CaLaNi$_{2}$Si$_{4}$ (Amm2) was studied in r²SCAN, where its cell volume per atom equals 17 A^3/atom. MgB12C2 (Imma) was studied in r²SCAN, where its formation energy relative to the convex hull equals 0.0 meV atom⁻¹, its atomization energy per atom equals 6.28 eV/atom and its crystallographic density D$_{x}$ equals 2.72 g/cc.